First-principles data

When GaInCu2Te2Se2 (space group C2) is calculated with r²SCAN+rVV10, the net magnetic moment is 0.00 μB per formula unit.

We ran HISS on Ni5Pt6Mn (space group P2/m) (remark: another spin order may be lower) and found that its magnetic moment per formula unit is 12.28 μB.